DFT results

Cu1 Pr1 S2 (P21/c) by r2SCAN shifted to the HSE06 gap => refractive index at 589 nm (along a) 3.02, refractive index at 589 nm (perpendicular to the ab plane) 3.23, refractive index at 589 nm (along b) 3.26
Br1 I2 Li6 N1 (I4/m) by r2SCAN shifted to the HSE06 gap => refractive index at 589 nm (across c) 2.05, refractive index at 589 nm (along c) 2.06